tetragonal PaCl4 in #88 by r²SCAN+rVV10 → cell volume 511.2 Å³, number of atoms in the cell 20
tetragonal ZnCN2 in #122 by PBE0 → cell volume 429.1 Å³, number of formula units Z 8
Ta2RuCoNi4 in Cmmm by GGA-PBEsol → cell volume (16 atoms) 196.0 Å³, volume per atom 12.25 Å³
Pd3Au4Zn4 in Immm by r2SCAN meta-GGA → cell volume 336.4 Å³, number of formula units Z 2
CsRbAgSb in P21/m by GGA-PBEsol → cell volume 306.0 Å³, number of atoms in the cell 8
monoclinic ordered Zr0.5Ti0.5O2 in #13 by rigid-ion Morse (force field) → cell volume (12 atoms) 154.1 Å³
HgZnSe2 in I-42d by HSE06+D3 → cell volume 398.9 Å³, number of atoms in the cell 16
hexagonal LaScO3 in #194 by r2SCAN meta-GGA → cell volume 150.8 Å³, number of atoms in the cell 10
monoclinic Al3Zn5P4 in #8 by r2SCAN meta-GGA → cell volume (24 atoms) 390.5 Å³
orthorhombic Ta3CN2 in #38 by PET-MAD-S 1.6 (machine-learned potential) → cell volume (24 atoms) 280.6 Å³
orthorhombic PdInSn in #46 by HSE06 hybrid DFT → cell volume 245.6 Å³, number of formula units Z 4
M'-YTaO4 in P2/c by MACE-MPA-0+D3(BJ) (machine-learned potential) → cell volume 149.3 Å³, number of formula units Z 2
orthorhombic Ba3MnAg10 in #71 by GGA-PBE → cell volume 699.4 Å³, number of formula units Z 2
Ba5Zr2P3 in P2/m by r2SCAN meta-GGA → cell volume (Z = 4) 1665 Å³
tetragonal ScTi4N4 in #87 by GGA-PBEsol → cell volume (18 atoms) 192.6 Å³
C15 HfV2 by r²SCAN+rVV10 → cell volume (24 atoms) 384.5 Å³, volume per atom 16.02 Å³